DFT results

rVV10 predicts that AgCd2GaS4 (Pmn21) has a volume of the conventional unit cell (Z = 2) of 387.8 Å³.
DFT-PBEsol gives InGaP2 (P3m1) a unit cell volume of 90.78 Å³ and a number of formula units Z of 1.
PET-OMAD-S (machine-learned potential) predicts that WCo2Al3 (P4/mmm) has a unit cell volume of 75.02 Å³, a number of atoms in the cell of 6 and a volume per atom of 12.50 Å³.
DFT-PBEsol gives ordered Cd0.75Zn0.25S (P-43m) a unit-cell volume (8 atoms) of 186.4 Å³.